Calculated properties

Formula; Space group; Method; Remark; Magnetic moment per formula unit [μB]
Zn6TiLu5; Immm, orthorhombic; r²SCAN+D3(BJ)-ATM; another spin order may be lower; 1.59